Calculated properties

Formula  Space group  Method  Result
Li2O4SiTl2  C2  HSE  calculated least direct gap 4.21 eV
MoSi2-type CuHf2  -  r²SCAN  density of states within about 0.2 eV of the Fermi level 0.459 states/eV per atom; mean Fermi velocity 4.051 10⁵ m/s; Drude plasma energy (mean over directions) 3.488 eV; Drude plasma energy (in the basal plane) 3.726 eV; Drude plasma energy (along c) 2.955 eV; resistivity times mean free path, ρλ (mean over directions) 18.96 10⁻¹⁶ Ω m²
NbRuGe2  I-4m2  PET-OMat-S (machine-learned potential)  lowest optical phonon at the zone centre (negative if imaginary) -70.92 cm⁻¹
O3TiV  R-3  r²SCAN  density 4.74 g/cm³; energy above competing phases -40 meV/atom; cohesive energy 6.56 eV/atom